Simulation summary

1. rhombohedral CrCuO<sub>2</sub> [R-3m]: HSEsol volume of the unit cell (hexagonal axes, Z = 3) 127.2 Å³
2. monoclinic Zn<sub>3</sub>PbTeSe<sub>2</sub>S [Pm]: MACE-MPA-0 (machine-learned potential) volume of the unit cell 218.4 Å³, number of atoms in the cell 8
3. rhombohedral AlGa<sub>2</sub>In<sub>2</sub>P<sub>5</sub> [R3m]: GGA-PBEsol volume of the unit cell (hexagonal axes) 666.7 Å³, number of atoms in the cell 30
4. Mg2TaPt4Si3 [P-4m2]: PET-OMat-S (machine-learned potential) volume of the unit cell (10 atoms) 172.9 Å³, volume per atom 17.29 Å³
5. orthorhombic AuCs<sub>3</sub>Br<sub>2</sub> [Immm]: r²SCAN+SOC volume of the unit cell 583.7 Å³, number of atoms in the cell 12
6. triclinic Al<sub>3</sub>Ba<sub>3</sub>N<sub>5</sub> [P-1]: r²SCAN+rVV10 volume of the unit cell (Z = 2) 353.3 Å³, volume per atom 16.06 Å³
7. Mn6AgGe4 [R-3m]: GGA-PBE volume of the unit cell (hexagonal axes) 465.6 Å³, number of atoms in the cell 33
8. monoclinic ErOHSe [P2<sub>1</sub>/m]: r²SCAN+rVV10 volume of the unit cell (Z = 2) 141.6 Å³
9. rhombohedral Nb<sub>2</sub>HfC<sub>2</sub> [R-3m]: GGA-PBEsol volume of the unit cell (hexagonal axes) 197.5 Å³, number of atoms in the cell 15
10. trigonal PbNaRbF<sub>6</sub> [P312]: r²SCAN volume of the unit cell 175.8 Å³, number of atoms in the cell 9, volume per atom 19.53 Å³
11. orthorhombic Nb<sub>3</sub>B<sub>4</sub> [Immm]: r²SCAN volume of the unit cell 146.4 Å³, number of formula units Z 2, volume per atom 10.46 Å³
12. monoclinic PtPd<sub>7</sub>Zr<sub>4</sub>Mg<sub>4</sub> [Cm]: r²SCAN volume of the unit cell (Z = 2) 571.7 Å³, volume per atom 17.87 Å³
13. CsNaSnTe2 [I-4m2]: r²SCAN volume of the unit cell (Z = 2) 413.8 Å³
14. cubic SnMg<sub>2</sub>Li [Fm-3m]: r²SCAN volume of the unit cell 341.8 Å³, number of atoms in the cell 16, volume per atom 21.36 Å³
15. columbite TiO<sub>2</sub>: SCAN volume of the unit cell (Z = 4) 122.6 Å³, volume per atom 10.21 Å³
16. monoclinic PtPdGe [Pm]: PET-OMat-S (machine-learned potential) volume of the unit cell (Z = 3) 141.4 Å³
17. orthorhombic PtSc<sub>2</sub>Si<sub>3</sub> [Amm2]: r²SCAN volume of the unit cell (12 atoms) 204.8 Å³
18. trigonal Al<sub>2</sub>CdB<sub>3</sub> [P-3m1]: r²SCAN volume of the unit cell (Z = 2) 138.0 Å³
19. B2 AuY: r²SCAN volume of the unit cell (Z = 1) 46.08 Å³
20. κ-Fe3AlC [Pm-3m]: GGA-PBEsol volume of the unit cell 51.76 Å³, number of atoms in the cell 5
21. hexagonal WSc<sub>2</sub>B<sub>6</sub> [P6/mmm]: GGA-PBEsol volume of the unit cell 82.19 Å³, number of atoms in the cell 9
22. Be4Si2O7(OH)2 [Cmc21]: BLYP volume of the unit cell (68 atoms) 643.3 Å³, volume per atom 9.460 Å³
23. portlandite (CaO<sub>2</sub>H<sub>2</sub>): PBE+D3 volume of the unit cell 53.20 Å³, number of atoms in the cell 5
24. tetragonal ordered AlSb<sub>0.5</sub>P<sub>0.5</sub> [I-42d]: HSEsol volume of the unit cell 385.1 Å³, number of atoms in the cell 16
25. monoclinic BiHgAgS<sub>3</sub> [Cc]: r²SCAN volume of the unit cell 574.8 Å³, number of atoms in the cell 24
26. Sr2CeCrO6 [P21/c]: r²SCAN+U volume of the unit cell (20 atoms) 271.0 Å³, volume per atom 13.55 Å³
27. rhombohedral ordered AlAs<sub>0.5</sub>Sb<sub>0.5</sub> [R3m]: GGA-PBEsol volume of the unit cell (hexagonal axes, 12 atoms) 312.5 Å³
28. monoclinic Ti<sub>6</sub>CSe<sub>2</sub> [C2/m]: GGA-PBEsol volume of the unit cell (Z = 2) 259.7 Å³
29. cubic WCuO<sub>3</sub> [Pm-3m]: GGA-PBE volume of the unit cell 58.36 Å³, number of formula units Z 1
30. hexagonal W<sub>2</sub>VSc<sub>2</sub>C<sub>5</sub> [P-6m2]: r²SCAN volume of the unit cell 107.3 Å³, number of atoms in the cell 10
31. monoclinic Ga<sub>3</sub>Al<sub>5</sub>N<sub>6</sub>Sb<sub>2</sub> [Cm]: GGA-PBEsol volume of the unit cell 454.4 Å³, number of formula units Z 2
32. Ta2Cd [I4/mmm]: vdW-DF volume of the unit cell 119.0 Å³, number of formula units Z 2, volume per atom 19.84 Å³